| Crystal | Symmetry | Theory | Result |
|---|---|---|---|
| Nb5Ir | Cmmm | r²SCAN | total spin moment 0.00 μB per formula unit |
| B-V2O5 | C2/c | r2SCANh | total magnetic moment per formula unit 0.00 μB |